DFT results

Task: estimate the hybrid DFT (HSE06) result for F on O's site in wurtzite BeO (P63mc) (remark: further charges may be stable).
Answer: transition level ε(+1/-1) measured from the VBM 7.82 eV and transition level ε(+1/-1) measured down from the CBM 1.76 eV

Task: estimate the r²SCAN with HSE06 band edges result for a Sn$_{\mathrm{i}}$ center in Ti$_2$SnO$_6$ (P$\bar{3}$1m) (remark: further charges may be stable).
Answer: transition level ε(+4/+3) measured from the VBM 3.35 eV, transition level ε(+4/+3) measured down from the CBM 0.12 eV, transition level ε(+3/+2) measured from the VBM 3.40 eV, transition level ε(+3/+2) measured down from the CBM 0.07 eV, transition level ε(+2/+1) measured from the VBM 3.44 eV and transition level ε(+2/+1) measured down from the CBM 0.03 eV

Task: estimate the DD-RSH-CAM result for a Cl$_{\mathrm{O}}$ center in neodymium sulfate hydroxide (P2$_1$/c) (Wyck. 4e, frac. coords [0.24, 0.59, 0.04]) (remark: further charges may be stable; 4f levels left out).
Answer: transition level ε(+1/-1) measured from the VBM 6.02 eV and transition level ε(+1/-1) measured down from the CBM 3.59 eV

Q: What does hybrid DFT (HSE06) give for a Zn$_{\mathrm{i}}$ center in MgZn$_2$N$_2$ (P$\bar{3}$m1) (remark: further charges may be stable)?
A: The transition level ε(+2/+1) measured from the VBM is 1.45 eV, the transition level ε(+2/+1) measured down from the CBM is 0.00 eV, the transition level ε(+1/0) measured from the VBM is 1.45 eV and the transition level ε(+1/0) measured down from the CBM is 0.00 eV.

Task: estimate the hybrid DFT (HSE06) result for a v$_{\mathrm{N}}$ center in Al$_{17}$O$_{21}$N$_3$ (P1) (site at 0.86 0.09 0.84, multiplicity 1, Wyckoff letter a) (remark: further charges may be stable).
Answer: transition level ε(+3/+2) measured from the VBM 1.37 eV, transition level ε(+3/+2) measured down from the CBM 4.50 eV, transition level ε(+2/+1) measured from the VBM 1.68 eV, transition level ε(+2/+1) measured down from the CBM 4.19 eV, transition level ε(+1/0) measured from the VBM 5.41 eV and transition level ε(+1/0) measured down from the CBM 0.46 eV

Q: What does hybrid DFT (HSE06) give for a N$_{\mathrm{O}}$ center in Ca$_6$SnO$_8$ (Fm$\bar{3}$m) (Wyck. 24e, frac. coords [0.22, 0, 0])?
A: The transition level ε(+1/0) measured from the VBM is 1.30 eV and the transition level ε(+1/0) measured down from the CBM is 3.61 eV.

Q: What does DD-RSH-CAM give for a v$_{\mathrm{O}}$ center in Ba$_2$SrTeO$_6$ (R$\bar{3}$) (remark: further charges may be stable)?
A: The transition level ε(+2/0) measured from the VBM is 3.78 eV and the transition level ε(+2/0) measured down from the CBM is 3.22 eV.

Task: estimate the hybrid DFT (HSE06) result for Cl on Se's site in Ba2TeSe2 (I4/mmm) (remark: further charges may be stable).
Answer: transition level ε(+1/-1) measured from the VBM 1.24 eV and transition level ε(+1/-1) measured down from the CBM 0.72 eV

Task: estimate the DD-RSH-CAM result for a Mo$_{\mathrm{i}}$ center in fluorite ceric oxide.
Answer: transition level ε(+6/+4) measured from the VBM 1.65 eV, transition level ε(+6/+4) measured down from the CBM 3.30 eV, transition level ε(+4/+3) measured from the VBM 2.38 eV, transition level ε(+4/+3) measured down from the CBM 2.57 eV, transition level ε(+3/+2) measured from the VBM 2.42 eV and transition level ε(+3/+2) measured down from the CBM 2.53 eV

Task: estimate the r²SCAN with HSE06 band edges result for an O$_{\mathrm{i}}$ center in Sr$_2$RhTaO$_6$ (I4/m) (remark: further charges may be stable).
Answer: transition level ε(0/-1) measured from the VBM 1.61 eV, transition level ε(0/-1) measured down from the CBM 1.41 eV, transition level ε(-1/-2) measured from the VBM 1.72 eV and transition level ε(-1/-2) measured down from the CBM 1.30 eV

Task: estimate the hybrid DFT (HSE06) result for an Al$_{\mathrm{Mg}}$ center in MgZrN$_2$ (I4$_1$/amd).
Answer: transition level ε(+1/0) measured from the VBM 1.60 eV and transition level ε(+1/0) measured down from the CBM 0.00 eV

Task: estimate the hybrid DFT (HSE06) result for the La$_{\mathrm{Hf}}$–F$_{\mathrm{O}}$ center in zircon-type hafnium(IV) silicate.
Answer: transition level ε(+1/0) measured from the VBM 0.26 eV and transition level ε(+1/0) measured down from the CBM 6.98 eV

Q: What does DD-RSH-CAM give for Br on Se's site in CsTeSe3 (P21/c) (site 4e at 0.35 0.01 0.71) (remark: further charges may be stable)?
A: The transition level ε(+1/-1) measured from the VBM is 0.56 eV and the transition level ε(+1/-1) measured down from the CBM is 0.93 eV.

Task: estimate the r²SCAN+rVV10 with HSE06 band edges result for a v$_{\mathrm{Sb}}$ center in ordered In$_{0.5}$Al$_{0.5}$Sb (R3m) (site at 0 0 0.62, multiplicity 3, Wyckoff letter a) (remark: further charges may be stable).
Answer: transition level ε(-2/-3) measured from the VBM 1.06 eV and transition level ε(-2/-3) measured down from the CBM 0.10 eV

Q: What does DD-RSH-CAM give for a Be$_{\mathrm{Sn}}$ center in Ag$_2$BeSnS$_4$ (I$\bar{4}$) (remark: further charges may be stable)?
A: The transition level ε(0/-1) measured from the VBM is 0.68 eV, the transition level ε(0/-1) measured down from the CBM is 1.84 eV, the transition level ε(-1/-2) measured from the VBM is 1.01 eV and the transition level ε(-1/-2) measured down from the CBM is 1.51 eV.

Q: What does DD-RSH-CAM give for a Cd$_{\mathrm{Te}}$ center in ordered Mg$_{0.5}$Cd$_{0.5}$Te (Pmc2$_1$)?
A: The transition level ε(+2/+1) measured from the VBM is 1.61 eV, the transition level ε(+2/+1) measured down from the CBM is 1.35 eV, the transition level ε(+1/0) measured from the VBM is 1.75 eV, the transition level ε(+1/0) measured down from the CBM is 1.21 eV, the transition level ε(0/-1) measured from the VBM is 2.33 eV and the transition level ε(0/-1) measured down from the CBM is 0.63 eV.

Task: estimate the r²SCAN with HSE06 band edges result for a Si$_{\mathrm{As}}$ center in rhodium diarsenide (P2$_1$/c) (Wyck. 4e, frac. coords [0.16, 0.13, 0.82]).
Answer: transition level ε(0/-1) measured from the VBM 0.01 eV and transition level ε(0/-1) measured down from the CBM 0.72 eV

Q: What does hybrid DFT (HSE06) give for a H$_{\mathrm{i}}$ center in AgGaSiSe$_4$ (I$\bar{4}$)?
A: The transition level ε(+1/-1) measured from the VBM is 1.54 eV and the transition level ε(+1/-1) measured down from the CBM is 1.10 eV.

Q: What does r²SCAN+rVV10 with HSE06 band edges give for a v$_{\mathrm{S}}$ center in KCuS (Pnma) (remark: further charges may be stable)?
A: The transition level ε(+1/0) measured from the VBM is 0.52 eV and the transition level ε(+1/0) measured down from the CBM is 2.42 eV.

Task: estimate the DD-RSH-CAM result for a Li$_{\mathrm{Zn}}$ center in ordered ZnSe$_{0.75}$S$_{0.25}$ (P$\bar{4}$3m) (remark: further charges may be stable).
Answer: transition level ε(+1/-1) measured from the VBM 0.34 eV and transition level ε(+1/-1) measured down from the CBM 2.87 eV

Task: estimate the hybrid DFT (HSE06) result for Mn on Ti's site in BaTi4O9 (Pmmn) (site 4e at 0.25 0.63 0.25) (remark: further charges may be stable).
Answer: transition level ε(-2/-3) measured from the VBM 3.90 eV and transition level ε(-2/-3) measured down from the CBM 0.55 eV

Task: estimate the r²SCAN with HSE06 band edges result for a Ge$_{\mathrm{i}}$ center in Al$_2$GeSe (I$\bar{4}$2d).
Answer: transition level ε(+2/+1) measured from the VBM 0.74 eV, transition level ε(+2/+1) measured down from the CBM 1.07 eV, transition level ε(+1/0) measured from the VBM 1.02 eV, transition level ε(+1/0) measured down from the CBM 0.79 eV, transition level ε(0/-2) measured from the VBM 1.66 eV and transition level ε(0/-2) measured down from the CBM 0.15 eV

Task: estimate the r²SCAN with HSE06 band edges result for a Ho$_{\mathrm{i}}$ center in xenotime-type holmium(III) arsenate (remark: 4f levels left out).
Answer: transition level ε(+3/+1) measured from the VBM 2.94 eV, transition level ε(+3/+1) measured down from the CBM 3.13 eV, transition level ε(+1/-1) measured from the VBM 4.37 eV and transition level ε(+1/-1) measured down from the CBM 1.71 eV

Task: estimate the r²SCAN with HSE06 band edges result for C on O's site in Al2Mo3O12 (Pbcn) (site 8d at 0.02 0.18 0.42) (remark: further charges may be stable).
Answer: transition level ε(+3/+2) measured from the VBM 1.65 eV, transition level ε(+3/+2) measured down from the CBM 3.64 eV, transition level ε(+2/+1) measured from the VBM 1.97 eV, transition level ε(+2/+1) measured down from the CBM 3.31 eV, transition level ε(+1/-1) measured from the VBM 3.46 eV and transition level ε(+1/-1) measured down from the CBM 1.83 eV

Task: estimate the hybrid DFT (HSE06) result for a W$_{\mathrm{Zr}}$ center in a-O$_{63.64}$Zr$_{18.18}$Al$_{18.18}$ (averaged over sites) (remark: this method failed its lab check; a learned potential made the glass).
Answer: transition level ε(+2/+1) measured from the VBM 2.89 eV, transition level ε(+2/+1) measured down from the CBM 2.38 eV, transition level ε(+1/0) measured from the VBM 3.66 eV, transition level ε(+1/0) measured down from the CBM 1.62 eV, transition level ε(0/-1) measured from the VBM 4.38 eV and transition level ε(0/-1) measured down from the CBM 0.89 eV

Task: estimate the r²SCAN with HSE06 band edges result for Cr on Ga's site in Ag2GaAlS4 (I-4).
Answer: transition level ε(+1/0) measured from the VBM 0.90 eV, transition level ε(+1/0) measured down from the CBM 1.81 eV, transition level ε(0/-1) measured from the VBM 1.92 eV and transition level ε(0/-1) measured down from the CBM 0.79 eV

Task: estimate the hybrid DFT (HSE06) result for a Sn$_{\mathrm{Ga}}$ center in Ga$_4$SnO$_7$ (Pmn2$_1$) (4b (0.24, 0.68, 0.02)).
Answer: transition level ε(+1/-1) measured from the VBM 2.54 eV and transition level ε(+1/-1) measured down from the CBM 1.36 eV

Task: estimate the DD-RSH-CAM result for an Al$_{\mathrm{i}}$ center in aluminium trifluoride (P4/nmm).
Answer: transition level ε(0/-1) measured from the VBM 12.51 eV and transition level ε(0/-1) measured down from the CBM 2.78 eV

Q: What does r²SCAN+rVV10 with HSE06 band edges give for a H$_{\mathrm{i}}$ center in SiAsTe$_3$ (R$\bar{3}$)?
A: The transition level ε(+1/-1) measured from the VBM is 0.21 eV and the transition level ε(+1/-1) measured down from the CBM is 0.81 eV.

Q: What does r²SCAN with HSE06 band edges give for Cl on O's site in Lu6Ge4O17 (P2/c) (site 4g at 0.49 0.42 0.61)?
A: The transition level ε(+1/-1) measured from the VBM is 4.14 eV.

Task: estimate the hybrid DFT (HSE06) result for a Cl$_{\mathrm{O}}$ center in La$_2$AgP$_2$O (C2/m) (remark: further charges may be stable).
Answer: transition level ε(+1/0) measured from the VBM 0.58 eV and transition level ε(+1/0) measured down from the CBM 0.00 eV

Q: What does hybrid DFT (HSE06) give for Al on Ca's site in CaAl2SiO6 (Cc)?
A: The transition level ε(+1/0) measured from the VBM is 4.93 eV, the transition level ε(+1/0) measured down from the CBM is 1.71 eV, the transition level ε(0/-1) measured from the VBM is 5.59 eV and the transition level ε(0/-1) measured down from the CBM is 1.06 eV.